Computed values

[r2SCAN meta-GGA] In1 Mn2 [Cmcm] (remark: not the ground state; doubtful: it relaxed to a cell whose proportions differ from the given one's by over 8%): net moment = 7.5 μB/formula unit
[r2SCAN meta-GGA] Nb5 S12 Ti3 [P321] (remark: the magnetic order is undecided): net moment = 1.54 μB/formula unit